- tetragonal silver manganese indium selenide Ag2MnInSe4 (space group I-4, No. 82): r2SCAN+rVV10 C<sub>V</sub> at 50 K 88.8 J/(mol K), C<sub>V</sub> at 100 K 147.2 J/(mol K), C<sub>V</sub> at 200 K 183.2 J/(mol K), C<sub>V</sub> at 298 K 192.0 J/(mol K), C<sub>V</sub> at 600 K 197.6 J/(mol K), C<sub>V</sub> at 1000 K 199.2 J/(mol K)
- Y<sub>4</sub>GeTe<sub>4</sub> (space group No. 12): r2SCAN+rVV10 C<sub>V</sub> at 50 K 95.4 J/(mol K), C<sub>V</sub> at 100 K 171.9 J/(mol K), C<sub>V</sub> at 200 K 208.8 J/(mol K), C<sub>V</sub> at 298 K 216.9 J/(mol K), C<sub>V</sub> at 600 K 222.3 J/(mol K), C<sub>V</sub> at 1000 K 224.1 J/(mol K)
- iridium silicide Ir<sub>3</sub>Si (space group No. 140): DFT-r2SCAN C<sub>V</sub> at 50 K 26.0 J/(mol K), C<sub>V</sub> at 100 K 59.2 J/(mol K), C<sub>V</sub> at 200 K 84.4 J/(mol K), C<sub>V</sub> at 298 K 92.0 J/(mol K), C<sub>V</sub> at 600 K 97.6 J/(mol K), C<sub>V</sub> at 1000 K 99.2 J/(mol K)
- nickel cobalt sulfide NiCo<sub>4</sub>S<sub>8</sub> (space group No. 216): DFT-r2SCAN C<sub>V</sub> at 50 K 40 J/(mol K), C<sub>V</sub> at 100 K 134 J/(mol K), C<sub>V</sub> at 200 K 246 J/(mol K), C<sub>V</sub> at 298 K 285 J/(mol K), C<sub>V</sub> at 600 K 313 J/(mol K), C<sub>V</sub> at 1000 K 320 J/(mol K)